Crystal & Space group & Functional & Result \\
\hline
MgO & Fm-3m & PBE & unit cell volume 76.99 Å³; number of atoms in the cell 8 \\
AlCoPtNi & #25 & PBEsol & unit cell volume 49.17 Å³; number of atoms in the cell 4 \\
Ba2ScCl7 & P21 & r²SCAN+rVV10 & unit cell volume (40 atoms) 1101 Å³ \\
InTe (indium monotelluride) & #194 & r²SCAN+D3(BJ) & unit cell volume 288.9 Å³; number of atoms in the cell 8; volume per atom 36.11 Å³ \\
Rb2TaF7 & #115 & PBE & unit cell volume (Z = 2) 396.4 Å³ \\
KNa3Ga6 & #107 & LDA & unit cell volume 457.5 Å³; number of atoms in the cell 20; volume per atom 22.87 Å³ \\
In2AsSb & C222 & LDA & unit cell volume 192.3 Å³; number of atoms in the cell 8 \\
W4AlGeC2 & P-6m2 & PET-OMat-S (machine-learned potential) & unit cell volume 108.0 Å³; number of atoms in the cell 8 \\
Zn3InScO6 & #160 & PBEsol & unit cell volume (hexagonal axes) 411.9 Å³; number of formula units Z 3 \\
CsCd4Bi3 & P4/mmm & PBEsol & unit cell volume 259.6 Å³; number of formula units Z 1; volume per atom 32.45 Å³ \\
WTaSi2 & P-6m2 & BEEF-vdW & unit cell volume 62.23 Å³; number of formula units Z 1 \\
C14 CaAl2 & - & r2SCAN & unit cell volume 255.2 Å³; number of atoms in the cell 12 \\
Na4Au2Se & #139 & r²SCAN+rVV10 & unit cell volume 318.5 Å³; number of atoms in the cell 14 \\
Cu (copper) & #166 & LDA & unit cell volume (hexagonal axes) 98.06 Å³; number of atoms in the cell 9 \\
AuSn2Bi & #166 & r2SCAN & unit cell volume (hexagonal axes) 321.9 Å³; number of formula units Z 3 \\
Ca2La3Ge5 & #63 & r2SCAN & unit cell volume (80 atoms) 2099 Å³; volume per atom 26.24 Å³ \\